Ca₂Au₃Ga₆ in P6̄2m
functional: r²SCAN
nearest neighbours (Au–Ga): 2.52 Å
nearest neighbours (Ca–Au): 3.23 Å

Ca₂Pt₃ZnGa₄ in P4̄m2
functional: r²SCAN
states at the Fermi level: 0.45 per eV per atom

tetragonal FeTe
functional: r²SCAN
remark: in its own antiferromagnetic order
net moment: 0.0 μB per atom

Rb₂Ag₂SrCl₆ in C2/m
functional: r²SCAN+rVV10
mean electron mass: 0.49 electron masses

Co₃MnTe₄ in P4̄3m
functional: r²SCAN
net moment: 0.0 μB per atom

HfTi3O8 in P-1, Sm on Hf's site
functional: r²SCAN with HSE06 band edges
emission width at 300 K (electron capture at charge 0): 0.64 eV

AgPa₂NbO₈ in I4̄
functional: r²SCAN
hole mass (in the ab plane): 3.8 m_e
hole mass (along c): 6.3 m_e

CaHgSn in Pnma, (100) surface
functional: r²SCAN+rVV10
work function: 2.6 eV

SrAu₂Ga₂ in P4/nmm, P = 2 GPa
functional: r²SCAN+SOC
computed band gap: 0.0 eV

KCu3Se2 in C2/m
functional: r²SCAN
electron mass (at 6° from the normal to the ab plane): 0.18 m_e
electron mass (at 6° from a): 0.24 m_e
electron mass (along b): 0.26 m_e

PbB2Se4 in P21/c
functional: HSE06+D3
net moment: 0.0 μB per atom

TmIn₃(100) (Pm3̄m)/Bi₄Si₃O₁₂(100) (I4̄3d)
functional: r²SCAN+rVV10
shortest distance across: 1.99 Å
interface dipole: -1.12 eV

MgNb₄S₈ in P6₃/mmc
functional: r²SCAN
mean Bader charge (Mg): 1.71 e
mean Bader charge (Nb): 1.64 e
mean Bader charge (S): -1.03 e

(100)-oriented YNi₄As₂ surface in P4₂/mnm, outermost layer a half layer of Y, subsurface Ni
functional: r²SCAN
work function: 3.0 eV

Rb₂MnV₂O₇ in P4₂/mnm
functional: r²SCAN+U
energy above hull: 0.0 meV/atom
density: 3.34 g/cm³

Ti₄In₃ in P6/mmm
functional: r²SCAN
mean Bader charge (Ti): 0.68 e
mean Bader charge (In): -0.91 e

Pd₂CuIn in P4/mmm
functional: GGA-PBEsol
density of states within about 0.2 eV of the Fermi level: 0.227 states/eV per atom
mean Fermi velocity: 6.406 10⁵ m/s
shear modulus (Hill average): 65.65 GPa
Young's modulus (Hill average): 173.5 GPa
elastic constant C11: 226.9 GPa
elastic constant C12: 121.0 GPa

RaGeTeO₆ in P6̄c2
functional: HSE
computed least direct gap: 5.03 eV
computed band gap with spin-orbit coupling: 4.61 eV
computed least direct gap with spin-orbit coupling: 4.96 eV

Nb₃Pt(110) (Pm3̄n)/LiTa₃O₈(110) (C2/c)
functional: r²SCAN+rVV10
remark: this method failed a lab check: work of separation
work of separation: 2.58 J/m²

KNb₆S₈ in P3̄
functional: r²SCAN
volume: 18 Å³ per atom

Hf₂RuPdSb₂ in I4̄2d
functional: r²SCAN
static permittivity: 23

BaCuGaGe₂ in I4̄m2
functional: PET-MAD-S 1.6 (machine-learned potential)
energy of formation: -0.4 eV per atom

Na2NbO2(AsO4) in C2/c, (001) surface, ending in half a plane of Na over O
functional: r²SCAN
mean surface energy: 0.69 J/m²
filled surface states above valence top: 0.28 eV
mean tensile surface stress averaged over directions: 0.6 N/m

HoMoB4 in Pbam, B vacancy, site 4h at 0.21 0.81 0.5, in the growth that favours it most
functional: r²SCAN with HSE06 band edges
remark: further charges may be stable
formation energy with Fermi level at valence band top (charge +1): 1.98 eV
formation energy with Fermi level at valence band top (charge 0): 2.25 eV

Rb6SnF12 in R-3
functional: r²SCAN
electrons per atom (filled shells, F 2p): 5.7
band centre from the Fermi level (filled shells, F 2p): -2.37 eV

Sr₂CaP₂ in Ibam, Ca self-interstitial, in the growth limit that most favours this defect
functional: r²SCAN+rVV10 with HSE06 band edges
remark: further charges may be stable
formation energy with Fermi level in mid gap: 1.33 eV

Zr₂Pd₄ZnGa in P3̄m1, superlattice with a 1 + 1 repeat
functional: PET-OMAD-S (machine-learned potential)
energy of formation: -0.7 eV per atom

V₅S₈ in C2/m
functional: r²SCAN
shear modulus: 51 GPa
Young's modulus: 124 GPa

Cu₄Hf₇S₁₆ in R3m
functional: r²SCAN shifted to the HSE06 gap
computed onset above band gap: 0.12 eV
onset of direct absorption at 10 per μm: 2.32 eV
direct absorption at 589 nm: 7.3 per μm
efficiency of an ideal solar cell 0.5 μm thick by direct absorption: 28.1 %

CdSe(101̄0) (P6₃mc)/LaCuO₂(011̄2) (R3̄m)
functional: r²SCAN+rVV10
work of separation: 0.66 J/m²
shortest distance across: 2.22 Å
interface dipole: 1.19 eV

hashemite (BaCrO₄), substitutional W on the Cr site, substituted fraction x = 1/8
functional: optB88-vdW
computed widest gap near the Fermi level: 3.124 eV
computed gap between filled and empty levels: 3.124 eV
observed: undoped BaCrO4 (Pnma): band gap = 2.63 eV

MoNi₃ in Pmmn
functional: r²SCAN
interband ε2 (3 eV): 27
interband ε2 (5 eV): 7.7